{"formula": "CdPbSe2", "sg": "P-4m2, no. 115", "xc": "DFT (PBE)", "remark": "doubtful: the cell is unstable against strain in DFT", "elastic constant C11 [GPa]": 45.70, "elastic constant C12 [GPa]": 27.54, "elastic constant C13 [GPa]": 33.75, "elastic constant C33 [GPa]": 46.77, "elastic constant C44 [GPa]": -11.28}
{"formula": "Sr2Y5As5", "sg": "I4/mmm, no. 139", "xc": "r2SCAN+rVV10", "volume [Å³ per atom]": 29}
{"formula": "PbFI", "sg": "P4/nmm", "xc": "DFT-LDA", "hole mass (harmonic mean over directions) [m_e]": 0.666}
{"formula": "Li3Ti4O9", "sg": "C2/m, no. 12", "xc": "DFT (r2SCAN)", "volume [Å³ per atom]": 10}
{"formula": "Ho5Tl3", "sg": "I4/mcm", "xc": "DFT (r2SCAN)", "density [g/cm³]": 10.57, "energy above competing phases [meV/atom]": 29, "states at Fermi level [per eV per atom]": 0.46}
{"formula": "RbAg(CN)3", "sg": "C222", "xc": "DFT (r2SCAN)", "net magnetic moment [μB per atom]": 0.0}
{"formula": "TaTiC2", "sg": "P-4m2, no. 115", "xc": "DFT (r2SCAN)", "density of states within about 0.2 eV of the Fermi level [states/eV per atom]": 0.329, "mean Fermi velocity [10⁵ m/s]": 5.823}
{"formula": "hcp ruthenium", "case": "at 9 GPa", "observed": "Ru (P63/mmc) at ambient pressure: longitudinal speed of sound = 6530 m/s; Ru (hcp, P63/mmc) at ambient pressure: C44 = 181 GPa (300 K), Poisson's ratio = 0.25 (298 K, annealed), transverse speed of sound = 3740 m/s, or 3.74 km/s; Ru (hexagonal, P63/mmc) at ambient pressure: Debye temperature = 600 K (approximate)", "xc": "PET-OMAD-S (machine-learned potential)", "elastic constant C44 [GPa]": 190.6, "Poisson's ratio (Hill average)": 0.256, "longitudinal speed of sound in a polycrystal [km/s]": 7.052, "transverse speed of sound in a polycrystal [km/s]": 4.037, "elastic Debye temperature [K]": 568.4}
{"formula": "ZnInTe2Br", "sg": "I-42d, no. 122", "xc": "hybrid DFT (HSE06)", "theoretical least direct gap [eV]": 2.14, "theoretical band gap with spin-orbit coupling [eV]": 1.87}
{"formula": "L21 Pd2ZrIn", "xc": "DFT (r2SCAN)", "density [g/cm³]": 9.75, "energy above competing phases [meV/atom]": -27, "cohesive energy [eV/atom]": 4.82, "states at Fermi level [per eV per atom]": 0.66}
{"formula": "zircon-type lutetium phosphate", "sg": "I4_1/amd, no. 141", "case": "at 12 GPa", "xc": "DFT (PBEsol)", "change in volume [%]": -6.307}
{"formula": "rock-salt lithium chloride", "sg": "Fm-3m, no. 225", "case": "+1.5% biaxial strain in the (110) plane", "observed": "unstrained LiCl (rock-salt, Fm-3m): band gap = 9.5 eV (approximate)", "xc": "HSE06@PBE", "theoretical smallest direct gap [eV]": 7.562}
{"formula": "Ca3InS4", "sg": "I4/mmm, no. 139", "xc": "r2SCAN+rVV10, for the best-conducting or the mean polarisation", "photon energy at which transitions between bands give an ε2 of 1 for the best-conducting or the mean polarisation [eV]": 2.57, "energy of the lowest plasmon for the best-conducting or the mean polarisation [eV]": 1.47}
{"formula": "FeCuBe2", "sg": "P4/mmm, no. 123", "case": "no spin", "xc": "DFT (r2SCAN)", "volume [Å³ per atom]": 9}
{"formula": "CsAgCl2", "sg": "I-42d, no. 122", "xc": "DFT (r2SCAN)", "theoretical least direct gap [eV]": 2.54}
{"formula": "NH4SF3", "sg": "P1", "xc": "r2SCAN+rVV10", "net magnetic moment [μB per atom]": 0.0}
{"formula": "PbCl2 (lead chloride)", "sg": "Fm-3m, no. 225", "case": "on the lattice of BaCl2", "observed": "unstrained PbCl2 (orthorhombic, Pnma): band gap = 4.86 eV (5 K, from n=1 and n=2 excitons, assumed hydrogenic, exciton series)", "xc": "GW (G₀W₀@LDA)", "theoretical smallest direct gap [eV]": 5.101}
{"formula": "RbVCl3", "sg": "P6_3/mmc, no. 194", "xc": "r2SCAN+rVV10", "shear modulus [GPa]": 8, "Young's modulus [GPa]": 21}
{"formula": "LaRh3B2", "sg": "P6/mmm", "case": "compare: mixture", "xc": "PBEsol against the same mixture", "energy in PBEsol above the mixture of its competing phases [meV per atom]": -6}
{"formula": "D024 TiPd3", "sg": "P63/mmc", "xc": "DFT (r2SCAN)", "density [g/cm³]": 10.33, "energy above competing phases [meV/atom]": -83, "cohesive energy [eV/atom]": 4.90, "states at Fermi level [per eV per atom]": 0.31}
{"formula": "Nb3WAl2C2", "sg": "P3m1", "xc": "DFT (r2SCAN)", "density of states within about 0.2 eV of the Fermi level [states/eV per atom]": 0.352, "shear modulus (Hill average) [GPa]": 124.9, "Young's modulus (Hill average) [GPa]": 308.7, "elastic constant C11 [GPa]": 342.2, "elastic constant C12 [GPa]": 97.67, "elastic constant C13 [GPa]": 139.2}
{"formula": "zinc-doped GaP with a dopant concentration of 10^19.5 cm⁻³, grown at 1000 °C and anion share 0.55", "xc": "VASP (PBEsol with hybrid band edges)", "log10 of the holes per cm³": 19.37, "acceptor level [eV]": 0.0451, "supersaturation [eV]": -0.134}
{"formula": "Y2WSiO8", "sg": "I-4, no. 82", "xc": "hybrid DFT (HSE06)", "volume [Å³ per atom]": 12}
{"formula": "Ba(PF6)2 (barium hexafluorophosphate)", "sg": "P-3m1, no. 164", "xc": "DD-r2SCANH with spin-orbit coupling", "theoretical band gap [eV]": 14.5}